Calculated properties

When ZnGa7Al4 in P-1 is calculated with DFT-r2SCAN, the reflectance (450 nm) is 94 %, the reflectance (550 nm) is 93 %, the reflectance (633 nm) is 93 % and the reflectance (650 nm) is 93 %.
When BaGaAl3 in I4mm is calculated with DFT-r2SCAN, the reflectance (450 nm) is 63 %, the reflectance (550 nm) is 61 %, the reflectance (633 nm) is 58 % and the reflectance (650 nm) is 57 %.
When Al2 Cu1 Ni4 in #11 is calculated with DFT-r2SCAN, the reflectance (450 nm) is 51 %, the reflectance (550 nm) is 58 %, the reflectance (633 nm) is 60 % and the reflectance (650 nm) is 61 %.
We ran DFT-r2SCAN on B1 Pd3 Sr1 in #107 and found that its reflectance (450 nm) is 50 %, its reflectance (550 nm) is 53 %, its reflectance (633 nm) is 50 % and its reflectance (650 nm) is 50 %.
When Ca2 Pt1 Zn5 in #63 is calculated with DFT-r2SCAN, the reflectance (450 nm) is 65 %, the reflectance (550 nm) is 71 %, the reflectance (633 nm) is 71 % and the reflectance (650 nm) is 72 %.
When C2 S1 Te1 Y4 in #187 is calculated with DFT-r2SCAN, the reflectance (450 nm) is 31 %, the reflectance (550 nm) is 33 %, the reflectance (633 nm) is 32 % and the reflectance (650 nm) is 32 %.
We ran DFT-r2SCAN on Al4 Co1 Y1 in #63 and found that its reflectance (450 nm) is 55 %, its reflectance (550 nm) is 55 %, its reflectance (633 nm) is 53 % and its reflectance (650 nm) is 54 %.
When Ge4 Pd4 Pt5 in #87 is calculated with DFT-r2SCAN, the reflectance (450 nm) is 48 %, the reflectance (550 nm) is 50 %, the reflectance (633 nm) is 52 % and the reflectance (650 nm) is 53 %.
We ran DFT-r2SCAN on Co2 Pd1 Te4 in #227 and found that its reflectance (450 nm) is 47 %, its reflectance (550 nm) is 49 %, its reflectance (633 nm) is 48 % and its reflectance (650 nm) is 48 %.
When Ca4Pd2Ga3 in C2/m is calculated with DFT-r2SCAN, the reflectance (450 nm) is 54 %, the reflectance (550 nm) is 65 %, the reflectance (633 nm) is 66 % and the reflectance (650 nm) is 66 %.
We ran DFT-r2SCAN on Mg3 Y1 Zn4 in #123 and found that its reflectance (450 nm) is 68 %, its reflectance (550 nm) is 69 %, its reflectance (633 nm) is 69 % and its reflectance (650 nm) is 70 %.
When Ge1 Pd2 Zr1 in #63 is calculated with DFT-r2SCAN, the reflectance (450 nm) is 49 %, the reflectance (550 nm) is 54 %, the reflectance (633 nm) is 52 % and the reflectance (650 nm) is 53 %.